formula  symmetry  functional  result
Zr₆AgO  No. 2  DFT (r2SCAN)  field gradient Vzz (Ag) 5.91 ×10²¹ V/m²; field gradient's asymmetry (Ag) 0.27; field gradient Vzz (O) 1.43 ×10²¹ V/m²; field gradient's asymmetry (O) 0.93; quadrupole coupling size (O) 0.886 MHz; highest NQR line (O) 0.237 MHz
LaSiGe  P6/mmm  MACE-MPA-0 (machine-learned potential)  energy of formation -0.65 eV/atom